DFT results

CaCdSn in P-62m | DFT (PBEsol) | cell volume (Z = 3): 230.9 Å³ | volume per atom: 25.65 Å³
tetragonal Ga in P4₂/mnm | r2SCAN meta-GGA | volume of the conventional unit cell (6 atoms): 133.5 Å³
rhombohedral titanium niobium boride TiNb₂B₆ in R3̄m | DFT-LDA | cell volume (hexagonal axes, Z = 3): 234.0 Å³
Fe6RuPd in P4mm | r2SCAN meta-GGA | unit cell volume (8 atoms): 99.60 Å³
monoclinic Ba₂GeTe₄ in P2₁/m | r2SCAN-L | cell volume: 539.0 Å³ | number of atoms in the cell: 14
tetragonal Sc-Ir-Sn compound ScIr₄Sn₆ in I4̄2m | r2SCAN meta-GGA | unit-cell volume (Z = 2): 464.2 Å³ | volume per atom: 21.10 Å³
tetragonal yttrium vanadium selenide YVSe₄ in I4₁/a | AM05 | cell volume V: 587.1 Å³ | number of atoms in the cell: 24
orthorhombic Ni-Cu-Al compound NiCuAl₂ in Cmmm | DFT-LDA | volume of the conventional unit cell (24 atoms): 330.3 Å³
tetragonal magnesium oxide MgO in P4₂/mnm | DFT (PBE) | unit cell volume: 101.6 Å³ | number of atoms in the cell: 8
LaCuPCl in R-3m | r2SCAN+rVV10 | volume of the conventional unit cell (hexagonal axes): 544.8 Å³ | number of atoms in the cell: 24
monoclinic Co₂Ge₃O₈ in C2/m | HSE06 hybrid DFT | volume of the conventional unit cell: 271.2 Å³ | number of formula units Z: 2
hexagonal La-Ni-Ir-Zn compound La₃Ni₂IrZn₃ in P6̄ | PET-OMat-S (machine-learned potential) | conventional cell volume (Z = 1): 184.5 Å³